[SevenNet-0 (machine-learned potential)] In4AlPAs4 (space group Imm2): unit cell volume = 550.3 Å³, number of formula units Z = 2
[DFT-PBEsol] ZnFeTe₂ (space group #47): unit cell volume = 84.67 Å³, number of formula units Z = 1, volume per atom = 21.17 Å³
[DFT-HSE06] FeAu (space group P4/nmm): unit cell volume = 61.27 Å³, number of formula units Z = 2, volume per atom = 15.32 Å³
[optB88-vdW] PbBiSbO₆ (space group #149): unit cell volume = 145.1 Å³, number of atoms in the cell = 9
[DFT-r2SCAN] RbHgScTe₃ (space group #63): unit cell volume = 822.5 Å³, number of atoms in the cell = 24
[DFT-r2SCAN] FeH (space group F-43m): unit cell volume = 59.92 Å³, number of formula units Z = 4
[DFT-r2SCAN] Cu₂WO₄ (space group #2): unit cell volume (28 atoms) = 350.6 Å³
[r2SCANh] Ba2BeH6 (space group Fm-3m): unit cell volume = 456.8 Å³, number of atoms in the cell = 36
[r2SCAN+rVV10] BiMo₂O₇ (space group #2): unit cell volume (20 atoms) = 290.0 Å³
[PET-OMat-S (machine-learned potential)] potassium chromium trifluoride (KCrF₃) (space group #12): unit cell volume (20 atoms) = 309.0 Å³
[DFT-PBEsol] HgZn₂Te₃ (space group #20): unit cell volume (24 atoms) = 717.6 Å³, volume per atom = 29.90 Å³
[r2SCAN+rVV10] BaReO₃Cl₃ (space group #9): unit cell volume (Z = 4) = 690.9 Å³
[r2SCAN+rVV10] In2AlPS3 (space group Cm): unit cell volume = 350.0 Å³, number of atoms in the cell = 14
[r2SCAN+rVV10] C₁₅H₁₂S₄ (space group #18): unit cell volume (Z = 2) = 679.5 Å³
[Stillinger-Weber (force field)] ordered Cd₀.₅Hg₀.₅Se (space group #156): unit cell volume (4 atoms) = 111.7 Å³
[DFT-PBEsol] VNiP (space group #216): unit cell volume = 155.7 Å³, number of formula units Z = 4
[DFT-HSE06] Al₂Ir (space group #47): unit cell volume = 84.78 Å³, number of atoms in the cell = 6
[PBEsol+D3(BJ)] SrCdS₂O₈ (space group #38): unit cell volume (24 atoms) = 312.2 Å³
[DFT-PBE] Ca2TiRuO6 (space group P4/mmm): unit cell volume (10 atoms) = 117.7 Å³, volume per atom = 11.77 Å³
[r2SCAN+U] BaFe₄O₇ (space group #163): unit cell volume (Z = 2) = 319.4 Å³
[PET-OMat-S (machine-learned potential)] rhombohedral perovskite LaCuO₃: unit cell volume (hexagonal axes, 30 atoms) = 353.2 Å³
[DFT (LDA)] PdS (space group P42/mmc): unit cell volume (Z = 2) = 71.93 Å³
[DFT-HSE06] YZrPt (space group #129): unit cell volume = 145.3 Å³, number of formula units Z = 2
[DFT-PBE] CaBi₂SnO₆ (space group #148): unit cell volume (hexagonal axes) = 468.7 Å³, number of formula units Z = 3
[MACE-MPA-0 (machine-learned potential)] CoNi₂B₃ (space group #38): unit cell volume = 189.5 Å³, number of formula units Z = 4
[DFT-r2SCAN] Zr2NiAsP (space group P63/mmc): unit cell volume (Z = 2) = 167.3 Å³
[LAK] HfNb₃S₆ (space group #148): unit cell volume (hexagonal axes, 60 atoms) = 1347 Å³
[SevenNet-l3i5 (machine-learned potential)] scheelite hafnium germanate: unit cell volume = 253.6 Å³, number of atoms in the cell = 24
[DFT-r2SCAN] Nb₃MoC₄ (space group #166): unit cell volume (hexagonal axes, Z = 3) = 264.4 Å³, volume per atom = 11.02 Å³
[rev-vdW-DF2] rock-salt indium monoselenide (space group #225): unit cell volume (8 atoms) = 207.3 Å³
[r2SCAN+rVV10] FeIn₂Se₃S (space group #14): unit cell volume = 676.8 Å³, number of atoms in the cell = 28
[SevenNet-l3i5 (machine-learned potential)] sodium selenate (Na₂SeO₄) (space group #70): unit cell volume (56 atoms) = 819.4 Å³